First-principles data

Ni2Si2Ta (No. 139) / PET-OMat-S (machine-learned potential) (remark: without LO-TO splitting) / highest-frequency Γ mode without LO–TO splitting: 544 cm-1
Cl6LiNpRb (No. 163) / r²SCAN+rVV10 (remark: without LO-TO splitting) / highest-frequency Γ mode without LO–TO splitting: 328 cm-1
Mn3FeO8 (P63mc) / r²SCAN+U (remark: without LO-TO splitting) / highest-frequency Γ mode without LO–TO splitting: 712 cm-1
Cu5Pt6Sb (No. 71) / PET-OMat-S (machine-learned potential) (remark: without LO-TO splitting) / highest-frequency Γ mode without LO–TO splitting: 208 cm-1
BaTiOF4 (Pbcm) / r2SCAN (remark: without LO-TO splitting) / highest-frequency Γ mode without LO–TO splitting: 858 cm-1
AsCaCd (No. 12) / SevenNet-l3i5+D3(BJ) (machine-learned potential) (remark: without LO-TO splitting) / highest-frequency Γ mode without LO–TO splitting: 192 cm-1
Ag6AsPS8 (No. 6), -2.4% uniaxial strain along [100] / PBEsol (remark: without LO-TO splitting) / highest-frequency Γ mode without LO–TO splitting: 502 cm-1
BaIr2O6 (No. 162) / r2SCAN (remark: without LO-TO splitting) / highest-frequency Γ mode without LO–TO splitting: 681 cm-1
delta′-NNb, +1.6% uniaxial strain along [0001] / LDA (remark: without LO-TO splitting) / highest-frequency Γ mode without LO–TO splitting: 661 cm-1
C2H2N2S2 (Pbca), at 3 GPa / r²SCAN+D3(BJ) (remark: doubtful: the cells may differ in a second way, such as a distortion that only some of them made, so their differences needn't come from the stated change; without LO-TO splitting) / highest-frequency Γ mode without LO–TO splitting: 3213 cm-1
Hf3ZrC2 (Pm) / SevenNet-l3i5 (machine-learned potential) (remark: without LO-TO splitting) / highest-frequency Γ mode without LO–TO splitting: 616 cm-1
CoKO2 (No. 129), +2% biaxial strain in the (001) plane, other dimensions held / PBEsol (remark: not the ground state; without LO-TO splitting) / highest-frequency Γ mode without LO–TO splitting: 747 cm-1
Na2ScInI4Br2 (P-1) / PBEsol (remark: without LO-TO splitting) / highest-frequency Γ mode without LO–TO splitting: 226 cm-1
FeAuF6 (R-3), -0.8% biaxial strain in the (10-10) plane / r2SCAN (remark: without LO-TO splitting) / highest-frequency Γ mode without LO–TO splitting: 514 cm-1
Ba2DyNbO6 (Fm-3m) / r2SCAN (remark: has imaginary modes; without LO-TO splitting) / highest-frequency Γ mode without LO–TO splitting: 813 cm-1
Hg2Mg2Se3Te (No. 115) / PET-OMat-S (machine-learned potential) (remark: without LO-TO splitting) / highest-frequency Γ mode without LO–TO splitting: 283 cm-1
Cd3MgSeTe3 (No. 156) / HSEsol (remark: without LO-TO splitting) / highest-frequency Γ mode without LO–TO splitting: 270 cm-1
beta-FeSi2 / r2SCAN (remark: without LO-TO splitting) / highest-frequency Γ mode without LO–TO splitting: 526 cm-1
AgF6IrNi (No. 163) / r²SCAN+U (remark: without LO-TO splitting) / highest-frequency Γ mode without LO–TO splitting: 528 cm-1
B3NTi3 (No. 63) / PET-MAD-S 1.6 (machine-learned potential) (remark: without LO-TO splitting) / highest-frequency Γ mode without LO–TO splitting: 809 cm-1
H6IrLa (No. 166), +1.2% biaxial strain in the (11-20) plane / r2SCAN (remark: without LO-TO splitting) / highest-frequency Γ mode without LO–TO splitting: 2149 cm-1
AuCuSn (No. 216) / LDA (remark: without LO-TO splitting) / highest-frequency Γ mode without LO–TO splitting: 197 cm-1
Ca4Au2AsP (P2/m) / PET-OMat-S (machine-learned potential) (remark: without LO-TO splitting) / highest-frequency Γ mode without LO–TO splitting: 257 cm-1
Sc3AsS2Se4 (Cm), +2.25% uniaxial strain along [010], other dimensions held / HSE06+D3(BJ) (remark: without LO-TO splitting) / highest-frequency Γ mode without LO–TO splitting: 337 cm-1